Calculated properties

Crystal & Space group & Functional & Result \\
\hline
orthorhombic Mg6SeSTe4 & C222 & GGA-PBE & volume of the conventional unit cell (Z = 2) 742.6 Å³ \\
Fe3Ni & Pm-3n & GGA-PBEsol & volume of the conventional unit cell (Z = 2) 89.75 Å³; volume per atom 11.22 Å³ \\